First-principles data

r²SCAN run on BiBa2O4 in C2 (remark: signs depend on the cell's orientation) finished: piezoelectric constant d14 = 1.1 pC/N, piezoelectric constant d16 = -1.4 pC/N, piezoelectric constant d21 = 0.7 pC/N, piezoelectric constant d22 = -2.7 pC/N, piezoelectric constant d23 = 1.1 pC/N, piezoelectric constant d25 = -0.8 pC/N
r²SCAN+rVV10 and r²SCAN run on In3AsSe2S in Pmn2_1 (remark: signs depend on the cell's orientation) finished: piezoelectric constant d15 = -7.0 pC/N, piezoelectric constant d24 = -14.9 pC/N, piezoelectric constant d31 = 1.0 pC/N, piezoelectric constant d32 = -3.3 pC/N, piezoelectric constant d33 = 1.6 pC/N
r²SCAN run on GaCu2BS4 in I-4 (remark: signs depend on the cell's orientation) finished: piezoelectric constant d14 = -1.4 pC/N, piezoelectric constant d15 = -0.2 pC/N, piezoelectric constant d31 = -1.3 pC/N, piezoelectric constant d36 = 0.0 pC/N
r²SCAN+rVV10 and r²SCAN run on AlIn7P8 in F-43m (remark: signs depend on the cell's orientation) finished: piezoelectric constant d14 = -0.9 pC/N
r²SCAN run on SiC in P6_3mc (remark: signs depend on the cell's orientation) finished: piezoelectric constant d15 = 0.1 pC/N, piezoelectric constant d31 = 0.0 pC/N, piezoelectric constant d33 = 0.1 pC/N
r²SCAN and HSE06 run on IrRuSrO6 in P312 (remark: signs depend on the cell's orientation) finished: piezoelectric constant d14 = 0.4 pC/N, piezoelectric constant d22 = -3.1 pC/N
r²SCAN run on MgI2O6 in P2_1 (remark: signs depend on the cell's orientation) finished: piezoelectric constant d34 = 27.4 pC/N, piezoelectric constant d36 = -4.3 pC/N
r²SCAN run on Cu2Al2TeS3 in C2 (remark: signs depend on the cell's orientation) finished: piezoelectric constant d14 = -0.3 pC/N, piezoelectric constant d16 = 1.3 pC/N, piezoelectric constant d21 = 1.5 pC/N, piezoelectric constant d22 = -0.9 pC/N, piezoelectric constant d23 = -0.9 pC/N, piezoelectric constant d25 = 0.0 pC/N
r²SCAN run on BeCdSe2 in Cm (remark: signs depend on the cell's orientation) finished: piezoelectric constant d31 = -0.2 pC/N, piezoelectric constant d32 = -0.1 pC/N, piezoelectric constant d33 = 0.0 pC/N, piezoelectric constant d35 = -2.3 pC/N
r²SCAN run on IrSi3P2 in P1 (remark: signs depend on the cell's orientation) finished: piezoelectric constant d11 = -0.5 pC/N, piezoelectric constant d12 = -0.2 pC/N, piezoelectric constant d13 = 0.2 pC/N, piezoelectric constant d14 = 0.4 pC/N, piezoelectric constant d15 = -0.2 pC/N, piezoelectric constant d16 = 0.0 pC/N
r²SCAN run on CTAS (TaAl3Ca3Si2O14) (remark: signs depend on the cell's orientation) finished: piezoelectric constant d11 = -3.4 pC/N, piezoelectric constant d14 = 8.4 pC/N
r²SCAN run on MgS in F-43m (remark: signs depend on the cell's orientation) finished: piezoelectric constant d14 = 9.4 pC/N
r²SCAN run on Cu2B2Se3S in C2 (remark: signs depend on the cell's orientation) finished: piezoelectric constant d14 = -2.8 pC/N, piezoelectric constant d16 = 1.2 pC/N, piezoelectric constant d21 = -0.1 pC/N, piezoelectric constant d22 = 0.2 pC/N, piezoelectric constant d23 = 0.3 pC/N, piezoelectric constant d25 = -1.2 pC/N
r²SCAN run on TaTeO5 in P1 (remark: signs depend on the cell's orientation) finished: piezoelectric constant d21 = 5.9 pC/N, piezoelectric constant d22 = -7.0 pC/N, piezoelectric constant d23 = -2.8 pC/N, piezoelectric constant d24 = 10.3 pC/N, piezoelectric constant d25 = -8.0 pC/N, piezoelectric constant d26 = 6.3 pC/N
r²SCAN run on Ga3AlP4 in P-43m (remark: signs depend on the cell's orientation) finished: piezoelectric constant d14 = -1.5 pC/N
r²SCAN+rVV10 and r²SCAN run on Mo2TeSe3 in P3m1 (remark: signs depend on the cell's orientation) finished: piezoelectric constant d15 = -1.9 pC/N, piezoelectric constant d22 = 0.3 pC/N, piezoelectric constant d31 = 0.1 pC/N, piezoelectric constant d33 = -3.4 pC/N
r²SCAN+U and HSE06 run on MnSnTeO6 in P321 (remark: signs depend on the cell's orientation) finished: piezoelectric constant d11 = 0.5 pC/N, piezoelectric constant d14 = -1.5 pC/N
r²SCAN+rVV10 and r²SCAN run on Zn3HgTe4 in Pmn2_1 (remark: signs depend on the cell's orientation) finished: piezoelectric constant d15 = -2.3 pC/N, piezoelectric constant d24 = -2.2 pC/N, piezoelectric constant d31 = -0.5 pC/N, piezoelectric constant d32 = -0.4 pC/N, piezoelectric constant d33 = -0.1 pC/N
r²SCAN run on ZnCdSi2As4 in I-4 (remark: signs depend on the cell's orientation) finished: piezoelectric constant d14 = 0.5 pC/N, piezoelectric constant d15 = 0.1 pC/N, piezoelectric constant d31 = 0.0 pC/N, piezoelectric constant d36 = -2.9 pC/N
r²SCAN+rVV10 and r²SCAN run on Bi4Au3La3 in I-43d (remark: signs depend on the cell's orientation) finished: piezoelectric constant d14 = -9.5 pC/N
r²SCAN run on wurtz-kesterite ZnAg2SiS4 (remark: signs depend on the cell's orientation) finished: piezoelectric constant d31 = 0.0 pC/N, piezoelectric constant d32 = -0.6 pC/N, piezoelectric constant d33 = 0.7 pC/N, piezoelectric constant d35 = 8.3 pC/N
r²SCAN run on NaBO4H4 in P2_12_12_1 (remark: signs depend on the cell's orientation) finished: piezoelectric constant d14 = 9.0 pC/N, piezoelectric constant d25 = 28.9 pC/N, piezoelectric constant d36 = 10.4 pC/N
r²SCAN+U and HSE06 run on V4MnNiO12 in C2 (remark: signs depend on the cell's orientation) finished: piezoelectric constant d34 = 3.0 pC/N, piezoelectric constant d36 = -0.5 pC/N
r²SCAN run on RbBe2B2O4(BO3) in Pmn21 (remark: signs depend on the cell's orientation) finished: piezoelectric constant d15 = 2.1 pC/N, piezoelectric constant d24 = 5.4 pC/N, piezoelectric constant d31 = 1.3 pC/N, piezoelectric constant d32 = -3.8 pC/N, piezoelectric constant d33 = 0.9 pC/N
r²SCAN+U and HSE06 run on GaIn2MnO6 in P1 (remark: signs depend on the cell's orientation) finished: piezoelectric constant d31 = -1.0 pC/N, piezoelectric constant d32 = 2.4 pC/N, piezoelectric constant d33 = -8.3 pC/N, piezoelectric constant d34 = -8.4 pC/N, piezoelectric constant d35 = -3.0 pC/N, piezoelectric constant d36 = -0.5 pC/N
r²SCAN run on Nb2Co2InSb in I-42d (remark: signs depend on the cell's orientation) finished: piezoelectric constant d14 = 22.3 pC/N, piezoelectric constant d36 = 22.0 pC/N
r²SCAN run on CuLa2SbS5 in Ima2 (remark: signs depend on the cell's orientation) finished: piezoelectric constant d15 = 27.0 pC/N, piezoelectric constant d24 = 24.3 pC/N, piezoelectric constant d31 = -8.4 pC/N, piezoelectric constant d32 = 2.3 pC/N, piezoelectric constant d33 = 21.4 pC/N
r²SCAN+U and HSE06 run on In2V2O7 in Cm (remark: signs depend on the cell's orientation) finished: piezoelectric constant d31 = -2.3 pC/N, piezoelectric constant d32 = 0.4 pC/N, piezoelectric constant d33 = 0.5 pC/N, piezoelectric constant d35 = 5.1 pC/N
r²SCAN+U and HSE06 run on Mg2MnMoO6 in P1 (remark: signs depend on the cell's orientation) finished: piezoelectric constant d11 = -2.3 pC/N, piezoelectric constant d12 = 1.7 pC/N, piezoelectric constant d13 = 1.1 pC/N, piezoelectric constant d14 = 3.3 pC/N, piezoelectric constant d15 = 3.9 pC/N, piezoelectric constant d16 = -1.5 pC/N
r²SCAN+rVV10 and r²SCAN run on chalcopyrite LiGaTe2 in I-42d (remark: signs depend on the cell's orientation) finished: piezoelectric constant d14 = -0.1 pC/N, piezoelectric constant d36 = 1.6 pC/N
r²SCAN run on SrBaSi4O4N4 in P1 (remark: signs depend on the cell's orientation) finished: piezoelectric constant d31 = 1.2 pC/N, piezoelectric constant d32 = -1.1 pC/N, piezoelectric constant d33 = -2.5 pC/N, piezoelectric constant d34 = -2.5 pC/N, piezoelectric constant d35 = 9.5 pC/N, piezoelectric constant d36 = -1.9 pC/N
r²SCAN run on orthorhombic Cu8GeS6 (remark: signs depend on the cell's orientation) finished: piezoelectric constant d15 = 7.7 pC/N, piezoelectric constant d24 = -6.5 pC/N, piezoelectric constant d31 = 20.2 pC/N, piezoelectric constant d32 = 1.0 pC/N, piezoelectric constant d33 = -33.9 pC/N